Computed values

According to r²SCAN with HSE06 band edges, N_O in K2CdSe2O6 in R-3m has a (0/+1) level relative to the valence band maximum of 1.07 eV, a (0/+1) level's depth below the conduction band minimum of 4.40 eV, a (−1/0) level relative to the valence band maximum of 2.26 eV and a (−1/0) level's depth below the conduction band minimum of 3.21 eV. According to r2SCAN, AlPdNiLa in P-3m1 has a ρλ figure of merit along the worst transport axis of 21.4 ×10⁻¹⁶ Ω m². According to r2SCAN, Y3AlVS7 in P63 has a single-crystal elastic constant C11 of 115 GPa, a single-crystal elastic constant C12 of 33.0 GPa, a single-crystal elastic constant C13 of 45.4 GPa, a single-crystal elastic constant C33 of 114 GPa and a single-crystal elastic constant C44 of 44.5 GPa. According to r²SCAN+rVV10, SnPt2Se6 in C2/m (remark: without LO-TO splitting) has a maximum zone-center phonon frequency (no LO-TO splitting) of 238 1/cm. According to r²SCAN+rVV10, C12H8Br2MnN4 in Pnnm has a formation energy of -0.04 eV per atom. According to r2SCAN, Ac3YCs4O8 in R-3m has an average Bader charge of Cs of 0.79 e, an average Bader charge of Y of 2.19 e, an average Bader charge of Ac of 2.17 e and an average Bader charge of O of -1.48 e. According to r²SCAN+rVV10, Fd-3m ZnAl2O4(111) on P63/mmc Al5C3N(0001) has a shortest interatomic distance across the interface of 1.90 Å. At the r2SCAN level, HfSi2O6 in C2/c shows a single-crystal elastic constant C44 of 47.2 GPa, a single-crystal elastic constant C55 of 54.5 GPa, a single-crystal elastic constant C66 of 93.5 GPa, a single-crystal elastic constant C15 of 2.9 GPa, a single-crystal elastic constant C25 of -5.3 GPa and a single-crystal elastic constant C35 of -15.8 GPa.